Computed values

BaSiN2 [No. 64], silicon self-interstitial (Si_i), in the growth regime where the defect forms most readily
functional: r2SCAN with HSE06 band edges
remark: further charges may be stable
formation energy at the VBM for charge state +1: 4.01 eV
formation energy at the VBM for charge state 0: 6.59 eV

Ta3FeNi [No. 65], 1/1 SL
functional: EAM (force field)
G_VRH: 33.52 GPa
Young's modulus E in the Hill approximation: 92.99 GPa
Poisson's ratio (Voigt–Reuss–Hill average): 0.387
longitudinal wave velocity of the polycrystalline aggregate: 3.537 km/s
S-wave velocity of the polycrystalline material: 1.518 km/s
Debye temperature from elastic wave velocities: 207.1 K

La3MgPd12 [No. 123]
functional: r2SCAN
G: 41.4 GPa
Young modulus: 112 GPa
Poisson's ratio: 0.35
crystal density: 10 g/cc
bulk modulus under hydrostatic loading: 122 GPa
AU: 0.22

ScPtZnIn [No. 216]
functional: r2SCAN
G: 27.5 GPa
Young modulus: 76.7 GPa
Poisson's ratio: 0.39
crystal density: 9.95 g/cc
bulk modulus under hydrostatic loading: 121 GPa
AU: 12

Cr2Ru2O11 [No. 167]
functional: the RPA on the spins' coupling (on r2SCAN+U's orbitals)
RPA energy gain of ferromagnetic over antiparallel alignment: -381 meV per magnetic atom
exchange coupling J through a single anion (RPA): -127.0 meV

IrAg3 [No. 221]
functional: SevenNet-0 (machine-learned potential)
ΔEf: 0.4 eV atom⁻¹

CuSiF6·4H2O [P21/c]
functional: r2SCAN+U+rVV10
2p-projected electron count per O site in the occupied bands: 5.0
barycentre of the filled part of the O 2p band referenced to the valence band edge Ev: -3.97 eV
2p-projected electron count per F site in the occupied bands: 5.7
barycentre of the filled part of the F 2p band referenced to the valence band edge Ev: -2.91 eV

MgSi2O5 [No. 46]
functional: r2SCAN
magnetic moment per atom: 0.0 μB/atom

Pt2Ni4Al5Ga [No. 107], dopants close together
functional: HISS
near-Fermi-level density of states (DOS, window half-width ≈ 0.4 eV): 0.283 states/eV per atom

Y3PtIn3Sn2 [P-62m]
functional: r2SCAN
first-neighbor distance r(Pt–In): 2.84 angstrom
first-neighbor distance r(In–Sn): 2.97 angstrom
first-neighbor distance r(Y–Pt): 2.97 angstrom

LuScO3 [No. 62]
functional: r2SCAN
electronic dielectric constant: 4.39
ionic permittivity: 24.7
index of refraction (n): 2.09
double refraction: 0.054
sub-bandgap reflectance: 0.125
αe: 7.53 Å³ per formula unit

Li4RhF7 [F-43m]
functional: r2SCAN shifted to the HSE06 gap
direct optical absorption onset E_onset at 10 μm⁻¹: 7.66 eV
linear absorption coefficient (direct transitions, 589 nm): 0.00 per μm
ideal solar conversion efficiency of a 0.5 micron thick PV cell without phonon-assisted absorption: 0.0 %

HfFeGa5 [No. 123]
functional: HSE06
lowest zone-center optical phonon frequency (negative if imaginary): 100.3 cm^-1

In4Te3 [No. 58]
functional: r2SCAN+rVV10
single-crystal elastic constant C11: 61.7 GPa
single-crystal elastic constant C12: 14.8 GPa
single-crystal elastic constant C13: 17.2 GPa
single-crystal elastic constant C22: 37.1 GPa
single-crystal elastic constant C23: 31.3 GPa
single-crystal elastic constant C33: 62.2 GPa

Hg2Zn2Se3Te [No. 115], neutral fluorine interstitial defect (F_i), cell size N_atoms = 32
functional: N12
remark: doubtful
cell spin magnetic moment: 0.159 Bohr magnetons
largest local spin magnetic moment μ_spin: 0.063 Bohr magnetons

W6PCl17 [C2]
functional: r2SCAN+U+rVV10 and PBEsol+U
single-crystal elastic constant C11: 29.9 GPa
single-crystal elastic constant C12: 8.6 GPa
single-crystal elastic constant C13: 7.5 GPa
single-crystal elastic constant C22: 30.4 GPa
single-crystal elastic constant C23: 11.2 GPa
single-crystal elastic constant C33: 34.2 GPa

Sr5SeS4 [No. 12], (1 0 1) surface, outermost layer Sr5SeS4, subsurface Sr5SeS4
functional: r2SCAN+rVV10
specific surface energy: 0.6 J m⁻²

KCuZrS3 [No. 63]
functional: r2SCAN shifted to the HSE06 gap
long-wavelength refractive index: 2.63
electronic dielectric constant: 6.90
index of refraction at 589 nm: 2.98
zero-frequency electronic birefringence Δn(0): 0.427
birefringence at 589 nm: 0.604
direct optical absorption onset E_onset at 1 μm⁻¹: 1.54 eV

Ba3MgTe2O9 [P-3m1]
functional: r2SCAN
Ba 5d partial density of states at the Fermi level per eV per Ba atom: 0.00
Te 5s partial density of states at the Fermi level per eV per Te atom: 0.020
Te 5p partial density of states at the Fermi level per eV per Te atom: 0.006
O 2p partial density of states at the Fermi level per eV per O atom: 0.009

CaMg4Cu2 [P42/mnm]
functional: r2SCAN
CIE 1976 lightness: 92
colour parameter a*: -2
color parameter b*: 4
C*: 4

RuBe2 [No. 194]
functional: r2SCAN
magnetic moment per atom: 0.1 μB/atom

CsTbZnSe3 [No. 63]
functional: r2SCAN+rVV10
ω_max: 245 cm^-1
maximum ωLO(Γ): 245 cm^-1
DOS-weighted average phonon frequency ωav: 120 cm^-1
θD (from mean phonon frequency): 230 K
max. phononic bandgap width: 12 cm^-1
energy of zero-point lattice vibrations: 22.3 meV/atom

Fe2ZrSi [No. 225], 57Fe Mössbauer effect
functional: r2SCAN
Fe Mössbauer shift δ (w.r.t. alpha-Fe): 0.23 mm/s
Fe Mössbauer ΔEQ: 0.00 mm/s

C5H3CuN5O2 [C2/c]
functional: r2SCAN+rVV10
convex hull distance ΔE_hull: 315 meV/atom
E_coh per atom: 5.05 eV atom⁻¹
crystal density: 2.17 g/cc

HfTa4W5 [P4/mmm], +3.6% shear strain between [100] and [001]
functional: MS-B86bl
near-Fermi-level density of states (DOS, window half-width ≈ 0.2 eV): 0.878 states/eV per atom

BaPt6Si4 [P1]
functional: r2SCAN
bare intraband plasma frequency ħω_p: 2.45 eV
smallest eigenvalue of the unscreened plasma frequency tensor: 2.17 eV
lowest bulk plasmon energy: 14.90 eV
LSPR quality factor −ε′/ε″ (λ = 633 nm): 0.05
αs (opaque sample): 45 %
light transmittance τv of a 10 nm layer: 30 %

HfSiO4 [I41/amd], B migration by the interstitial mechanism, zircon-type, charge -1
functional: HSE06
migration barrier along [0 1 0]: 1.34 eV

Li4MnF7 [P-1]
functional: r2SCAN+U
convex hull distance ΔE_hull: 26 meV/atom
crystal density: 3.09 g/cc

V2Te [P4/nmm]
functional: rVV10
lowest zone-center optical phonon frequency (negative if imaginary): 30.89 cm^-1

YAl11 [I41/amd]
functional: r2SCAN
EFG Vzz (Y): 0.93 ×10²¹ V/m²
EFG asymmetry (Y): 0.00

HfTi3C4 [Pm-3m]
functional: PBEsol
lowest zone-center optical phonon frequency (negative if imaginary): 212.2 cm^-1
EPC constant λ: 0.202
electron mean free path at 300 K: 19.04 nm

K2LiPt2O6 [No. 12]
functional: r2SCAN
density of electronic states at εF: 0.48 per eV per atom